## Mg2Ni3Pt (P63/mmc, No. 194), (11-20) facet
r²SCAN results
WF: 4.06 eV

## Y3ZnAl2 (P4/mmm), (100) surface, ending in half a plane of ZnAl2 over 3 Y
r²SCAN results
WF: 3.82 eV

## cubic SrMoO3 (Pm-3m, No. 221), (211) facet
r²SCAN results
WF: 3.69 eV

## Hf2Co12P7 (P-6, No. 174), (10-10) facet, outermost layer Co, subsurface P, Co and Co
r²SCAN results
WF: 4.75 eV

## PtAg8 (I4/mmm, No. 139), (110) facet
r²SCAN results
WF: 4.25 eV

## Hf2S3 (Cc, No. 9), (33-1) facet, outermost layer Hf0.5S (out of Hf2S3), subsurface Hf1.75S2.5 (out of Hf2S3) and Hf2S3
r²SCAN results
WF: 4.07 eV

## SrZr4Se8 (R-3m, No. 166), (01-12) facet, outermost layer 2 Se, subsurface 2 Zr
r2SCAN+rVV10 results
WF: 4.77 eV

## Cu2AuGaTe4 (I-42m, No. 121), (102) facet, outermost layer Cu2AuGaTe4, subsurface Cu2AuGaTe4
r2SCAN+rVV10 results
WF: 5.20 eV